compound & space group & functional & bulk elastic modulus [GPa] \\
\hline
Ca6AgIn & I4/mmm & DFT (r2SCAN) & 24 \\
ScPdIn2 & P4/mmm & PET-MAD-S 1.6 (machine-learned potential) & 82 \\
zirconium oxide sulfide & P2_13 & r2SCAN+rVV10 & 147 \\
BaAu2F12 & P1 & r2SCAN+rVV10 & 20 \\
CuMnN & P4/mmm & DFT (r2SCAN) & 156 \\
La2RhPdP2 & P-6m2 & DFT (r2SCAN) & 115 \\
BaS2 & C2/c & r2SCAN+rVV10 & 40 \\
TiMnCo4 & F-43m & DFT (PBEsol) & 189 \\
Ba2ZnSeO6 & Fm-3m & MACE-MPA-0 (machine-learned potential) & 106 \\
In4Se5 & I4/m & DFT (r2SCAN) & 53 \\
Ca4GdO(BO3)3 & Cm & DFT (r2SCAN) & 108 \\
Sn3Si2Ge & Imm2 & DFT (PBEsol) & 59 \\